First-principles data

formula  space group  functional  result
Ti2GeO6  #162  r2SCAN meta-GGA  net moment 0.0 μB per atom
KI(110) [Fm-3m]/CuInSe2(110) [I-42d]  -  r²SCAN+rVV10 with HSE06 band edges  valence offset (film less substrate) -1.69 eV; conduction offset (film less substrate) 2.28 eV
Y2Ru5GeSi2  #127  r2SCAN meta-GGA  plasma frequency 3.21 eV; rms Fermi velocity 4.50 ×10⁵ m/s; resistivity times mean free path 23.2 ×10⁻¹⁶ Ω m²; lowest plasma frequency 2.36 eV; highest plasma frequency 4.45 eV; resistivity times mean free path along best axis 13.5 ×10⁻¹⁶ Ω m²
PtAuSn4  P4/mmm  r2SCAN meta-GGA  electrons per atom (filled shells, Sn 5p) 2.5; band centre from the Fermi level (filled shells, Sn 5p) -3.94 eV
Rh5Mg  #65  r²SCAN+SOC  energy of formation -0.1 eV per atom
Ho5Ga3  P4/ncc  r2SCAN meta-GGA  energy of formation -0.6 eV per atom
Y6GaP2Se3  C2/m  r2SCAN meta-GGA  colour CIELAB (L*) 57; colour CIELAB (a*) 6; colour CIELAB (b*) -3; colour CIELAB (C*) 7
V3AlC  #63  r2SCAN meta-GGA  net moment 0.0 μB per atom